Simulation summary

When Pt3S3Se5Ta [P3m1] is calculated with rVV10 (remark: without LO-TO splitting), the highest phonon wavenumber at q = 0 (without LO–TO splitting) is 304 cm^-1. When Co4Ir2MoNb [Amm2] is calculated with PBEsol (remark: without LO-TO splitting), the highest phonon wavenumber at q = 0 (without LO–TO splitting) is 282 cm^-1. We ran r²SCAN on Al2Gd2O7Sr [I4/mmm] (remark: has imaginary modes; without LO-TO splitting) and found that its highest phonon wavenumber at q = 0 (without LO–TO splitting) is 716 cm^-1. When B2 AlPt [Pm-3m] is calculated with r²SCAN (remark: without LO-TO splitting), the highest phonon wavenumber at q = 0 (without LO–TO splitting) is 223 cm^-1. We ran PBEsol on AsGa3P2 [Pmn21] (remark: without LO-TO splitting) and found that its highest phonon wavenumber at q = 0 (without LO–TO splitting) is 379 cm^-1. When Ni2ScTi [P4/mmm] is calculated with PET-OMat-S (machine-learned potential) (remark: without LO-TO splitting), the highest phonon wavenumber at q = 0 (without LO–TO splitting) is 260 cm^-1. We ran MACE-MPA-0 (machine-learned potential) on GaIn3N3Sb [R3m] (remark: without LO-TO splitting) and found that its highest phonon wavenumber at q = 0 (without LO–TO splitting) is 535 cm^-1. We ran PET-OMat-S (machine-learned potential) on Br3H4NNi [P63] (remark: without LO-TO splitting) and found that its highest phonon wavenumber at q = 0 (without LO–TO splitting) is 3333 cm^-1. We ran MACE-MPA-0 (machine-learned potential) on CuZnSi2O6 [P3m1] (remark: without LO-TO splitting) and found that its highest phonon wavenumber at q = 0 (without LO–TO splitting) is 894 cm^-1. We ran r²SCAN on FeGeOsRh [F-43m] (remark: without LO-TO splitting) and found that its highest phonon wavenumber at q = 0 (without LO–TO splitting) is 237 cm^-1. We ran MEAM (force field) on NiPt [R-3m] ((11-20) in-plane biaxial strain of +1%, no out-of-plane cell relaxation) (remark: without LO-TO splitting) and found that its highest phonon wavenumber at q = 0 (without LO–TO splitting) is 216 cm^-1. When SrNiBr6 [R-3m] is calculated with HSE06 (remark: doubtful: it relaxed to a cell whose proportions differ from the given one's by over 8%; without LO-TO splitting), the highest phonon wavenumber at q = 0 (without LO–TO splitting) is 286 cm^-1. We ran EAM (force field) on MoPt2-type Pt2W ([100] axis strained by -2.25%, remaining dimensions unchanged) (remark: without LO-TO splitting) and found that its highest phonon wavenumber at q = 0 (without LO–TO splitting) is 138 cm^-1. We ran BLYP on Cs2O4S [Pnma] (remark: without LO-TO splitting) and found that its highest phonon wavenumber at q = 0 (without LO–TO splitting) is 1051 cm^-1. We ran SOGGA on AlGaP2 [R-3m] (under biaxial strain of +1% in the (0001) plane) (remark: without LO-TO splitting) and found that its highest phonon wavenumber at q = 0 (without LO–TO splitting) is 463 cm^-1. We ran r²SCAN on F8K3Ta [P63mc] (remark: without LO-TO splitting) and found that its highest phonon wavenumber at q = 0 (without LO–TO splitting) is 635 cm^-1.